DFT results

crystal; symmetry; system; functional; remark; result
Ni0.25Pb0.75S; Fm-3m; substitutionally disordered alloy; r2SCAN+rVV10; The cell didn't keep the structure that is given, since its atoms lie 0.40 Å (rms) from their sites, so its values are those of a distorted form; "mean lengths of the given structures bonds (Pb–S) 2.98 Å; mean lengths of the given structures bonds (Ni–S) 2.73 Å"
monoclinic Cs3CeSc2Te6 (cesium cerium scandium telluride); C2/m; -; r2SCAN+rVV10; -; formation energy -1.5 eV per atom
monoclinic ordered Sn0.3125Ge0.25Si0.4375; Pm; -; PBEsol; -; volume 25 Å³ per atom
K2Ce2PuS6; C2/m; -; HSE06; -; calculated band gap 0.9 eV
rhombohedral ordered GaSe0.5S0.5; R3m; two-dimensional structure, 1L nanosheet; rev-vdW-DF2; doubtful; surface ionization energy 6.1 eV
BaEuPBr; R3m; -; r2SCAN+rVV10; -; mean interband ε2 from 800 to 2500 nm 2.7
tetragonal HfV2N (hafnium vanadium nitride); P4/nmm; -; PBEsol; -; lowest optical phonon at the zone centre (negative if imaginary) 88.79 cm⁻¹
C15H16O2; P21; -; r2SCAN+rVV10; -; "electron mass (along b) 1.9 m_e; electron mass (along [101]) 4.8 m_e"